Crystal & Symmetry & System & Functional & Remark & Result & experiment \\
\hline
orthorhombic ZrClBr$_2$ & Ama2 & - & rVV10 & - & electronic DOS in a window of about ±0.4 eV centered on the Fermi energy 0.700 states/eV per atom; largest normal-mode wavenumber at the simulation cell's Brillouin-zone center 296.2 cm-1 & - \\
monoclinic TaSc$_3$N$_4$ & P2/c & - & DFT (r2SCAN) & - & net magnetization 0.00 μ_B/atom & - \\
tetragonal Ag$_5$RbSe$_3$ & P4/nbm & - & DFT (r2SCAN) & - & interband ε$_2$ at 3 eV 7.0; interband ε$_2$ at 5 eV 8.2 & - \\
hexagonal SnAu$_2$Ca & P6$_3$/mmc & - & DFT (r2SCAN) & - & ε′(633 nm) -7.9; optical dielectric constant (imaginary part, 633 nm) 6.9 & - \\
monoclinic CaO$_4$ & P2/m & - & SCAN+rVV10 & - & mean atomic volume 12.4 Å^3/atom & - \\
fcc Pt (111)/cubic YZn (111) stack, fit 3 & - & - & r2SCAN+rVV10 & - & separation work 5.23 J/m²; minimum interfacial distance 2.62 angstrom; contact potential difference Φ(Pt) − Φ(YZn) 3.15 eV & - \\
rhombohedral Zn$_5$Se$_4$S & R3m & - & DFT (r2SCAN) & - & first moment of the normalized zinc partial phonon density of states 147 cm-1; first moment of the normalized selenium partial phonon density of states 164 cm-1; first moment of the normalized sulfur partial phonon density of states 256 cm-1 & - \\
Rb2NbBr4I2 & I4/mmm & neutral I vacancy, 36-atom cell, from the pure elements & BEEF-vdW & doubtful: it includes the strain energy of another functional's geometry & E$_f$ 1.98 eV & - \\
cubic Ca (100)/cubic LaMg$_2$ (100) stack & - & - & r2SCAN+rVV10 & - & separation work 1.22 J/m²; minimum interfacial distance 3.10 angstrom; contact potential difference Φ(Ca) − Φ(LaMg$_2$) -0.47 eV & - \\
beta-tungsten monoboride & Cmcm & - & hybrid DFT (HSE06) & - & heat of formation -0.37 eV per atom & WB (α, tetragonal Bg α-MoB-type, I41/amd): formation enthalpy -63 kJ/mol, or -0.326 eV/atom (298 K) \\
tetragonal Al$_3$Pt$_4$PdLa$_2$ & P$\bar{4}$m2 & - & DFT (r2SCAN) & - & interband ε$_2$ at 0.5 eV 95; interband ε$_2$ at 0.75 eV 60; interband ε$_2$ at 1 eV 37; interband ε$_2$ at 1.25 eV 30; interband ε$_2$ at 1.5 eV 21; interband ε$_2$ at 2 eV 15 & - \\
monoclinic Hf$_3$O$_7$ & P2$_1$/m & - & r2SCAN+rVV10 & - & heat of formation -3.36 eV per atom & - \\